Computed values

- ZnAsS3 (C2/m): r2SCAN+rVV10 D_calc 3.78 g/cm3, energy above the lowest-energy combination of other phases 159 meV atom⁻¹, cohesion energy 3.11 eV per atom
- Rb3Ta2AsS11 (Cc): r2SCAN+rVV10 elastic shear modulus 11.6 GPa, Young's modulus (Y) 29.3 GPa, lateral contraction ratio ν 0.26, D_calc 3.96 g/cm3, modulus of hydrostatic compression 19.4 GPa, A^U 0.50